Simulation summary

DFT (r2SCAN) run on Sr2Au2Sn (space group C2/c), 119Sn Mössbauer spectrum finished: isomer shift against CaSnO3 or SnO2 (Sn) = 1.86 mm/s, quadrupole splitting (Sn) = -0.63 mm/s, field gradient Vzz (Sn) = 7.59 ×10²¹ V/m², field gradient's asymmetry (Sn) = 0.22
DFT (r2SCAN) run on Co3Ge2 (space group Pmma) finished: largest atomic moment = 1.79 μB, magnetisation = 0.49 T, size of the spin polarisation at Fermi level = 25 %, lead of parallel spins over the best other order = 11 meV per magnetic atom
evGW0 from r2SCAN run on Al1 O6 Sc3 (space group R3) finished: least direct gap by evGW0 = 7.79 eV
DFT (r2SCAN) run on Ag1 Pd3 Pt2 (space group P4/mmm) finished: mean spins with what they induce (Pt) = 0.46 μB
HSE12s run on Pd5 Si2 Y2 (space group P4/mmm), arsenic-for-silicon substitution, substituted fraction x = 1/8 finished: density of states within about 0.4 eV of the Fermi level = 0.250 states/eV per atom
r2SCAN+SOC run on NbCrN (space group P4/nmm), neutral Nb vacancy, 24-atom cell finished: density of states within about 0.4 eV of the Fermi level = 0.413 states/eV per atom
DFT (r2SCAN) run on Co2 Mn1 Se4 (space group Fd3̄m) finished: distance to the next valence band of its spin = 0.00 eV
vdW-DF run on HgAl2 (space group Fm-3m) finished: volume = 22.1 Å³/atom